First-principles data

crystal  symmetry  theory  volume [Å³ per atom]
Ba2MgZn4In3  P-4m2, #115  DFT (r2SCAN)  25.6